Calculated properties

Crystal; Space group; Theory; Result
CaScAl; P6₃/mmc; r²SCAN; "bare plasma frequency ωpl 1.74 eV; rms Fermi velocity ⟨v_F²⟩^(1/2) 3.67 ×10⁵ m/s; ρ·λ 63.6 ×10⁻¹⁶ Ω m²; lowest Drude plasma frequency 1.64 eV; maximum Drude plasma frequency 1.92 eV; resistivity scaling figure of merit ρλ for the best axis 54.7 ×10⁻¹⁶ Ω m²"
Nb₂PdPt₆; C2/m; r²SCAN; "bare plasma frequency ωpl 3.15 eV; rms Fermi velocity ⟨v_F²⟩^(1/2) 3.42 ×10⁵ m/s; ρ·λ 18.2 ×10⁻¹⁶ Ω m²; lowest Drude plasma frequency 2.91 eV; maximum Drude plasma frequency 3.36 eV; resistivity scaling figure of merit ρλ for the best axis 15.2 ×10⁻¹⁶ Ω m²"
Ag2ZnGaS4; I-4; r²SCAN; "bare plasma frequency ωpl 2.07 eV; rms Fermi velocity ⟨v_F²⟩^(1/2) 2.17 ×10⁵ m/s; ρ·λ 27.6 ×10⁻¹⁶ Ω m²; lowest Drude plasma frequency 1.93 eV; maximum Drude plasma frequency 2.14 eV; resistivity scaling figure of merit ρλ for the best axis 24.8 ×10⁻¹⁶ Ω m²"
Ba3Pd2Zn9; Immm; r²SCAN; "bare plasma frequency ωpl 3.58 eV; rms Fermi velocity ⟨v_F²⟩^(1/2) 5.08 ×10⁵ m/s; ρ·λ 21.0 ×10⁻¹⁶ Ω m²; lowest Drude plasma frequency 3.06 eV; maximum Drude plasma frequency 4.24 eV; resistivity scaling figure of merit ρλ for the best axis 15.8 ×10⁻¹⁶ Ω m²"
La₅In₃; I4/mcm; r²SCAN; "bare plasma frequency ωpl 1.95 eV; rms Fermi velocity ⟨v_F²⟩^(1/2) 2.46 ×10⁵ m/s; ρ·λ 36.1 ×10⁻¹⁶ Ω m²; lowest Drude plasma frequency 1.49 eV; maximum Drude plasma frequency 2.64 eV; resistivity scaling figure of merit ρλ for the best axis 22.9 ×10⁻¹⁶ Ω m²"
Sc3In3TiS8; R-3m; r²SCAN; "bare plasma frequency ωpl 0.32 eV; rms Fermi velocity ⟨v_F²⟩^(1/2) 2.10 ×10⁵ m/s; lowest Drude plasma frequency 0.26 eV; maximum Drude plasma frequency 0.41 eV; resistivity scaling figure of merit ρλ for the best axis 871 ×10⁻¹⁶ Ω m²"
SrRu2Ge2B; P4/mmm; r²SCAN; "bare plasma frequency ωpl 3.67 eV; rms Fermi velocity ⟨v_F²⟩^(1/2) 4.84 ×10⁵ m/s; ρ·λ 19.3 ×10⁻¹⁶ Ω m²; lowest Drude plasma frequency 3.60 eV; maximum Drude plasma frequency 3.80 eV; resistivity scaling figure of merit ρλ for the best axis 18.4 ×10⁻¹⁶ Ω m²"
Cs2Au3Sb4; Fmmm; r²SCAN+rVV10; "bare plasma frequency ωpl 2.51 eV; rms Fermi velocity ⟨v_F²⟩^(1/2) 5.87 ×10⁵ m/s; ρ·λ 46.4 ×10⁻¹⁶ Ω m²; lowest Drude plasma frequency 0.89 eV; maximum Drude plasma frequency 3.31 eV; resistivity scaling figure of merit ρλ for the best axis 28.2 ×10⁻¹⁶ Ω m²"